| compound | space group | functional | remark | result |
|---|---|---|---|---|
| Mg$_{6}$Pd$_{2}$Ga | P-3m1 | HSE | - | volume of the unit cell (Z = 1) 164.4 Å³; volume per atom 18.26 Å³ |
| Ga$_{3}$AlN$_{2}$P$_{2}$ | P3m1 | r²SCAN | - | unit cell volume 122.8 Å³; number of atoms in the cell 8 |
| CdZnO$_{2}$ | P3m1 | BLYP | - | unit cell volume (4 atoms) 60.15 Å³ |
| MgBr$_{2}$ | I-42d | PET-OMAD-S (machine-learned potential) | - | volume of the unit cell (12 atoms) 404.7 Å³ |
| Mo$_{2}$SSe$_{3}$ | P-3m1 | GFN1-xTB (tight binding) | doubtful: it relaxed to a cell whose proportions differ from the given one's by over 8% | unit cell volume 236.2 Å³; number of formula units Z 2; volume per atom 19.68 Å³ |
| InCl | Fm-3m | AFQMC | - | unit cell volume 260.7 Å³; number of atoms in the cell 8 |
| Y3Se2SF3 | R32 | GGA-PBEsol | - | cell volume (hexagonal axes) 467.1 Å³; number of atoms in the cell 27 |
| Sc3SbTe2 | C2/c | r²SCAN | - | cell volume (Z = 4) 612.7 Å³ |
| HfNb3Se5O3 | Pmm2 | GGA-PBEsol | - | volume of the conventional unit cell (12 atoms) 232.3 Å³ |
| Rh3Zn | Imm2 | GGA-PBEsol | - | cell volume 107.4 Å³; number of atoms in the cell 8 |
| Sc$_{2}$SiGeSe$_{6}$ | R3 | DFT-LDA | - | volume of the conventional unit cell (hexagonal axes) 696.8 Å³; number of formula units Z 3 |
| MgAuCuGa | F-43m | rVV10+SOC | - | conventional cell volume 260.5 Å³; number of atoms in the cell 16; volume per atom 16.28 Å³ |